| Crystal | Symmetry | Functional | Result |
|---|---|---|---|
| Pt2PbSi2 | P63/mmc | DFT-r2SCAN | volume of the unit cell (10 atoms) 186.4 Å³ |
| Al4NAs3 | Amm2 | DFT-HSE06 | unit cell volume (Z = 2) 306.5 Å³ |
| AlN | F-43m | DFT (LDA) | volume of the conventional unit cell (Z = 4) 81.87 Å³ |
| Co2NiAl4 | Cm | DFT-r2SCAN | cell volume V 170.9 Å³; number of formula units Z 2 |
| Be2Zn2TeSe3 | C2 | PET-MAD-S 1.6 (machine-learned potential) | unit cell volume 337.3 Å³; number of formula units Z 2; volume per atom 21.08 Å³ |
| BaSrFe4O8 | Imm2 | r2SCAN+U | volume of the unit cell 419.7 Å³; number of formula units Z 2 |
| MgTiGe2O7 | C2 | DFT-PBEsol | cell volume (Z = 2) 256.3 Å³ |
| Ti5N2 | C2/c | DFT-r2SCAN | conventional cell volume 367.4 Å³; number of atoms in the cell 28; volume per atom 13.12 Å³ |
| MgScSe2 | R-3m | DFT-PBEsol | volume of the unit cell (hexagonal axes) 239.6 Å³; number of atoms in the cell 12; volume per atom 19.97 Å³ |
| Zr6Ta5C10O2 | P-3m1 | DFT-r2SCAN | conventional cell volume (Z = 1) 278.1 Å³ |
| NbV2Se4 | C2/m | DFT-r2SCAN | unit-cell volume 282.9 Å³; number of atoms in the cell 14; volume per atom 20.21 Å³ |
| VCu | Pmma | vdW-DF | cell volume 52.54 Å³; number of atoms in the cell 4 |
| BiTe3 | R3m | GFN1-xTB (tight binding) | cell volume V (hexagonal axes, Z = 3) 333.0 Å³; volume per atom 27.75 Å³ |
| CaMg3Ge2 | C2/m | DFT-r2SCAN | cell volume (Z = 4) 538.3 Å³ |
| Sn2GePb2 | R-3m | HISS | cell volume V (hexagonal axes, Z = 6) 1027 Å³ |
| Cu2SiS3 | Imm2 | DFT-r2SCAN | cell volume 209.2 Å³; number of formula units Z 2 |